DFT results

Within r2SCAN+rVV10, amorphous HfO2-TiO2-SiO2-Y2O3 (22.1 mol% TiO2, 11.6 mol% SiO2 and 5.3 mol% Y2O3, balance HfO2) (remark: a learned potential made the glass; this method failed its lab check; its conductivities tend to be low) is found to have a vibrational thermal conductivity at 100 K in the Allen–Feldman model of 0.384 W/mK, a vibrational thermal conductivity at 150 K in the Allen–Feldman model of 0.538 W/mK, a vibrational thermal conductivity at 200 K in the Allen–Feldman model of 0.657 W/mK, a vibrational thermal conductivity at 250 K in the Allen–Feldman model of 0.744 W/mK, a vibrational thermal conductivity at 400 K in the Allen–Feldman model of 0.888 W/mK and a vibrational thermal conductivity at 500 K in the Allen–Feldman model of 0.934 W/mK.

amorphous In2O3-SiO2-Al2O3 (41.3 mol% SiO2 and 4.8 mol% Al2O3, balance In2O3) was studied in r2SCAN+rVV10 (remark: a learned potential made the glass; this method failed its lab check; its conductivities tend to be low), where its vibrational thermal conductivity at 100 K in the Allen–Feldman model equals 0.393 W/mK, its vibrational thermal conductivity at 150 K in the Allen–Feldman model equals 0.505 W/mK, its vibrational thermal conductivity at 200 K in the Allen–Feldman model equals 0.579 W/mK, its vibrational thermal conductivity at 250 K in the Allen–Feldman model equals 0.629 W/mK, its vibrational thermal conductivity at 400 K in the Allen–Feldman model equals 0.710 W/mK and its vibrational thermal conductivity at 500 K in the Allen–Feldman model equals 0.736 W/mK.

Within r2SCAN+rVV10, amorphous SiO2-GeO2-B2O3 (25.8 mol% GeO2 and 7.5 mol% B2O3, balance SiO2) (remark: a learned potential made the glass; this method failed its lab check; its conductivities tend to be low) is found to have a vibrational thermal conductivity at 100 K in the Allen–Feldman model of 0.396 W/mK, a vibrational thermal conductivity at 150 K in the Allen–Feldman model of 0.522 W/mK, a vibrational thermal conductivity at 200 K in the Allen–Feldman model of 0.604 W/mK, a vibrational thermal conductivity at 250 K in the Allen–Feldman model of 0.662 W/mK, a vibrational thermal conductivity at 400 K in the Allen–Feldman model of 0.765 W/mK and a vibrational thermal conductivity at 500 K in the Allen–Feldman model of 0.804 W/mK.

Within r2SCAN+rVV10, amorphous Te82Ge18 (remark: a learned potential made the glass; this method failed its lab check; its conductivities tend to be low) is found to have a vibrational thermal conductivity at 600 K in the Allen–Feldman model of 0.127 W/mK.

amorphous Al2O3-ZrO2-Ta2O5-Nb2O5 (30.6 mol% Al2O3, 16.9 mol% Ta2O5 and 13.7 mol% Nb2O5, balance ZrO2) was studied in r2SCAN+rVV10 (remark: a learned potential made the glass; this method failed its lab check; its conductivities tend to be low), where its vibrational thermal conductivity at 600 K in the Allen–Feldman model equals 1.09 W/mK.

amorphous Te64Ge24As12 was studied in r2SCAN+rVV10 (remark: a learned potential made the glass; this method failed its lab check; its conductivities tend to be low), where its vibrational thermal conductivity at 600 K in the Allen–Feldman model equals 0.135 W/mK.

Within r2SCAN+rVV10, amorphous SrO/Lu2O3-doped HfO2 (6.3 mol% SrO and 4.7 mol% Lu2O3) (remark: a learned potential made the glass; this method failed its lab check; its conductivities tend to be low) is found to have a vibrational thermal conductivity at 600 K in the Allen–Feldman model of 0.938 W/mK.

Within r2SCAN+rVV10, amorphous Ga20Ge18S62 (remark: a learned potential made the glass; this method failed its lab check; its conductivities tend to be low) is found to have a vibrational thermal conductivity at 600 K in the Allen–Feldman model of 0.280 W/mK.

Within r2SCAN+rVV10, amorphous Al82Y18 oxide (remark: a learned potential made the glass; this method failed its lab check; its conductivities tend to be low) is found to have a vibrational thermal conductivity at 100 K in the Allen–Feldman model of 0.493 W/mK, a vibrational thermal conductivity at 150 K in the Allen–Feldman model of 0.762 W/mK, a vibrational thermal conductivity at 200 K in the Allen–Feldman model of 0.968 W/mK, a vibrational thermal conductivity at 250 K in the Allen–Feldman model of 1.12 W/mK, a vibrational thermal conductivity at 400 K in the Allen–Feldman model of 1.37 W/mK and a vibrational thermal conductivity at 500 K in the Allen–Feldman model of 1.46 W/mK.

amorphous ZrO2-Sc2O3-Ta2O5-MgO (19.1 mol% Sc2O3, 12.5 mol% Ta2O5 and 9.2 mol% MgO, balance ZrO2) was studied in r2SCAN+rVV10 (remark: a learned potential made the glass; this method failed its lab check; its conductivities tend to be low), where its vibrational thermal conductivity at 600 K in the Allen–Feldman model equals 1.17 W/mK.

Within r2SCAN+rVV10, amorphous TiO2-Ta2O5-PbO-SiO2 (13.6 mol% PbO, 13 mol% Ta2O5 and 9 mol% SiO2, balance TiO2) (remark: a learned potential made the glass; this method failed its lab check; its conductivities tend to be low) is found to have a vibrational thermal conductivity at 100 K in the Allen–Feldman model of 0.390 W/mK, a vibrational thermal conductivity at 150 K in the Allen–Feldman model of 0.561 W/mK, a vibrational thermal conductivity at 200 K in the Allen–Feldman model of 0.687 W/mK, a vibrational thermal conductivity at 250 K in the Allen–Feldman model of 0.779 W/mK, a vibrational thermal conductivity at 400 K in the Allen–Feldman model of 0.934 W/mK and a vibrational thermal conductivity at 500 K in the Allen–Feldman model of 0.984 W/mK.

Within r2SCAN+rVV10, amorphous Se83Si11As6 (remark: a learned potential made the glass; this method failed its lab check; its conductivities tend to be low) is found to have a vibrational thermal conductivity at 100 K in the Allen–Feldman model of 0.117 W/mK, a vibrational thermal conductivity at 150 K in the Allen–Feldman model of 0.123 W/mK, a vibrational thermal conductivity at 200 K in the Allen–Feldman model of 0.126 W/mK, a vibrational thermal conductivity at 250 K in the Allen–Feldman model of 0.128 W/mK, a vibrational thermal conductivity at 400 K in the Allen–Feldman model of 0.130 W/mK and a vibrational thermal conductivity at 500 K in the Allen–Feldman model of 0.130 W/mK.

Within r2SCAN+rVV10, amorphous Ti50Al20Te30 oxide (remark: a learned potential made the glass; this method failed its lab check; its conductivities tend to be low) is found to have a vibrational thermal conductivity at 600 K in the Allen–Feldman model of 1.01 W/mK.

Within r2SCAN+rVV10, amorphous As35In17Se48 (remark: a learned potential made the glass; this method failed its lab check; its conductivities tend to be low) is found to have a vibrational thermal conductivity at 600 K in the Allen–Feldman model of 0.170 W/mK.

Within r2SCAN+rVV10, amorphous SnO2-Ga2O3-ZnO-In2O3 (27.1 mol% ZnO, 14.7 mol% Ga2O3 and 2.9 mol% In2O3, balance SnO2) (remark: a learned potential made the glass; this method failed its lab check; its conductivities tend to be low) is found to have a vibrational thermal conductivity at 600 K in the Allen–Feldman model of 0.943 W/mK.

Within r2SCAN+rVV10, amorphous Bi2O3-Al2O3-SiO2 (19.1 mol% Al2O3 and 18.2 mol% SiO2, balance Bi2O3) (remark: a learned potential made the glass; this method failed its lab check; its conductivities tend to be low) is found to have a vibrational thermal conductivity at 100 K in the Allen–Feldman model of 0.276 W/mK, a vibrational thermal conductivity at 150 K in the Allen–Feldman model of 0.366 W/mK, a vibrational thermal conductivity at 200 K in the Allen–Feldman model of 0.429 W/mK, a vibrational thermal conductivity at 250 K in the Allen–Feldman model of 0.473 W/mK, a vibrational thermal conductivity at 400 K in the Allen–Feldman model of 0.540 W/mK and a vibrational thermal conductivity at 500 K in the Allen–Feldman model of 0.561 W/mK.

amorphous Sb36Te34Se30 was studied in r2SCAN+rVV10 (remark: a learned potential made the glass; this method failed its lab check; its conductivities tend to be low), where its vibrational thermal conductivity at 600 K in the Allen–Feldman model equals 0.169 W/mK.

amorphous ZrO2-TiO2-La2O3 (41.3 mol% TiO2 and 5.8 mol% La2O3, balance ZrO2) was studied in r2SCAN+rVV10 (remark: a learned potential made the glass; this method failed its lab check; its conductivities tend to be low), where its vibrational thermal conductivity at 100 K in the Allen–Feldman model equals 0.456 W/mK, its vibrational thermal conductivity at 150 K in the Allen–Feldman model equals 0.660 W/mK, its vibrational thermal conductivity at 200 K in the Allen–Feldman model equals 0.809 W/mK, its vibrational thermal conductivity at 250 K in the Allen–Feldman model equals 0.914 W/mK, its vibrational thermal conductivity at 400 K in the Allen–Feldman model equals 1.08 W/mK and its vibrational thermal conductivity at 500 K in the Allen–Feldman model equals 1.13 W/mK.

Within r2SCAN+rVV10, amorphous Y2O3/ZrO2-doped HfO2 (8.1 mol% Y2O3 and 7.6 mol% ZrO2) (remark: a learned potential made the glass; this method failed its lab check; its conductivities tend to be low) is found to have a vibrational thermal conductivity at 100 K in the Allen–Feldman model of 0.410 W/mK, a vibrational thermal conductivity at 150 K in the Allen–Feldman model of 0.565 W/mK, a vibrational thermal conductivity at 200 K in the Allen–Feldman model of 0.681 W/mK, a vibrational thermal conductivity at 250 K in the Allen–Feldman model of 0.765 W/mK, a vibrational thermal conductivity at 400 K in the Allen–Feldman model of 0.899 W/mK and a vibrational thermal conductivity at 500 K in the Allen–Feldman model of 0.940 W/mK.

Within r2SCAN+rVV10, amorphous Sb42Ge22Se36 (remark: a learned potential made the glass; this method failed its lab check; its conductivities tend to be low) is found to have a vibrational thermal conductivity at 100 K in the Allen–Feldman model of 0.150 W/mK, a vibrational thermal conductivity at 150 K in the Allen–Feldman model of 0.158 W/mK, a vibrational thermal conductivity at 200 K in the Allen–Feldman model of 0.160 W/mK, a vibrational thermal conductivity at 250 K in the Allen–Feldman model of 0.162 W/mK, a vibrational thermal conductivity at 400 K in the Allen–Feldman model of 0.163 W/mK and a vibrational thermal conductivity at 500 K in the Allen–Feldman model of 0.164 W/mK.

Within r2SCAN+rVV10, amorphous ZnO-GeO2-WO3 (30 mol% GeO2 and 19 mol% WO3, balance ZnO) (remark: a learned potential made the glass; this method failed its lab check; its conductivities tend to be low) is found to have a vibrational thermal conductivity at 600 K in the Allen–Feldman model of 0.721 W/mK.

Within r2SCAN+rVV10, amorphous La2O3-HfO2-ZrO2-Sc2O3 (33.1 mol% HfO2, 23 mol% ZrO2 and 8.6 mol% Sc2O3, balance La2O3) (remark: a learned potential made the glass; this method failed its lab check; its conductivities tend to be low) is found to have a vibrational thermal conductivity at 100 K in the Allen–Feldman model of 0.403 W/mK, a vibrational thermal conductivity at 150 K in the Allen–Feldman model of 0.547 W/mK, a vibrational thermal conductivity at 200 K in the Allen–Feldman model of 0.648 W/mK, a vibrational thermal conductivity at 250 K in the Allen–Feldman model of 0.717 W/mK, a vibrational thermal conductivity at 400 K in the Allen–Feldman model of 0.819 W/mK and a vibrational thermal conductivity at 500 K in the Allen–Feldman model of 0.849 W/mK.

amorphous Ge48S36Si16 was studied in r2SCAN+rVV10 (remark: a learned potential made the glass; this method failed its lab check; its conductivities tend to be low), where its vibrational thermal conductivity at 100 K in the Allen–Feldman model equals 0.238 W/mK, its vibrational thermal conductivity at 150 K in the Allen–Feldman model equals 0.267 W/mK, its vibrational thermal conductivity at 200 K in the Allen–Feldman model equals 0.280 W/mK, its vibrational thermal conductivity at 250 K in the Allen–Feldman model equals 0.287 W/mK, its vibrational thermal conductivity at 400 K in the Allen–Feldman model equals 0.296 W/mK and its vibrational thermal conductivity at 500 K in the Allen–Feldman model equals 0.298 W/mK.

amorphous Sb41Te31Se28 was studied in r2SCAN+rVV10 (remark: a learned potential made the glass; this method failed its lab check; its conductivities tend to be low), where its vibrational thermal conductivity at 100 K in the Allen–Feldman model equals 0.163 W/mK, its vibrational thermal conductivity at 150 K in the Allen–Feldman model equals 0.171 W/mK, its vibrational thermal conductivity at 200 K in the Allen–Feldman model equals 0.174 W/mK, its vibrational thermal conductivity at 250 K in the Allen–Feldman model equals 0.176 W/mK, its vibrational thermal conductivity at 400 K in the Allen–Feldman model equals 0.178 W/mK and its vibrational thermal conductivity at 500 K in the Allen–Feldman model equals 0.178 W/mK.

Within r2SCAN+rVV10, amorphous Al2O3-SrO-HfO2 (31 mol% SrO and 28.2 mol% HfO2, balance Al2O3) (remark: a learned potential made the glass; this method failed its lab check; its conductivities tend to be low) is found to have a vibrational thermal conductivity at 100 K in the Allen–Feldman model of 0.389 W/mK, a vibrational thermal conductivity at 150 K in the Allen–Feldman model of 0.547 W/mK, a vibrational thermal conductivity at 200 K in the Allen–Feldman model of 0.662 W/mK, a vibrational thermal conductivity at 250 K in the Allen–Feldman model of 0.747 W/mK, a vibrational thermal conductivity at 400 K in the Allen–Feldman model of 0.888 W/mK and a vibrational thermal conductivity at 500 K in the Allen–Feldman model of 0.935 W/mK.

Within r2SCAN+rVV10, amorphous Hf0.62Mg0.17Zr0.15Si0.06O1.54N0.19 (remark: a learned potential made the glass; this method failed its lab check; its conductivities tend to be low) is found to have a vibrational thermal conductivity at 600 K in the Allen–Feldman model of 0.940 W/mK.

Within r2SCAN+rVV10, amorphous Se43Ge38As19 (remark: a learned potential made the glass; this method failed its lab check; its conductivities tend to be low) is found to have a vibrational thermal conductivity at 600 K in the Allen–Feldman model of 0.187 W/mK.

amorphous In0.88Zn0.12O1.44 was studied in r2SCAN+rVV10 (remark: a learned potential made the glass; this method failed its lab check; its conductivities tend to be low), where its vibrational thermal conductivity at 100 K in the Allen–Feldman model equals 0.459 W/mK, its vibrational thermal conductivity at 150 K in the Allen–Feldman model equals 0.601 W/mK, its vibrational thermal conductivity at 200 K in the Allen–Feldman model equals 0.699 W/mK, its vibrational thermal conductivity at 250 K in the Allen–Feldman model equals 0.765 W/mK, its vibrational thermal conductivity at 400 K in the Allen–Feldman model equals 0.863 W/mK and its vibrational thermal conductivity at 500 K in the Allen–Feldman model equals 0.891 W/mK.

amorphous In0.58Ga0.3Sn0.12O1.56 was studied in r2SCAN+rVV10 (remark: a learned potential made the glass; this method failed its lab check; its conductivities tend to be low), where its vibrational thermal conductivity at 100 K in the Allen–Feldman model equals 0.447 W/mK, its vibrational thermal conductivity at 150 K in the Allen–Feldman model equals 0.584 W/mK, its vibrational thermal conductivity at 200 K in the Allen–Feldman model equals 0.678 W/mK, its vibrational thermal conductivity at 250 K in the Allen–Feldman model equals 0.743 W/mK, its vibrational thermal conductivity at 400 K in the Allen–Feldman model equals 0.843 W/mK and its vibrational thermal conductivity at 500 K in the Allen–Feldman model equals 0.873 W/mK.

Within r2SCAN+rVV10, amorphous Al0.5Y0.5O1.5 (remark: a learned potential made the glass; this method failed its lab check; its conductivities tend to be low) is found to have a vibrational thermal conductivity at 600 K in the Allen–Feldman model of 1.11 W/mK.

Within r2SCAN+rVV10, an amorphous solid of 26.0% H, 37.7% N, 36.4% Si by atoms, at 2.3 g/cm³ (remark: a learned potential made the glass; this method failed its lab check; its conductivities tend to be low) is found to have a vibrational thermal conductivity at 100 K in the Allen–Feldman model of 0.342 W/mK, a vibrational thermal conductivity at 150 K in the Allen–Feldman model of 0.520 W/mK, a vibrational thermal conductivity at 200 K in the Allen–Feldman model of 0.655 W/mK, a vibrational thermal conductivity at 250 K in the Allen–Feldman model of 0.759 W/mK, a vibrational thermal conductivity at 400 K in the Allen–Feldman model of 0.953 W/mK and a vibrational thermal conductivity at 500 K in the Allen–Feldman model of 1.02 W/mK.

amorphous Al56B22Y22 oxide was studied in r2SCAN+rVV10 (remark: a learned potential made the glass; this method failed its lab check; its conductivities tend to be low), where its vibrational thermal conductivity at 600 K in the Allen–Feldman model equals 1.19 W/mK.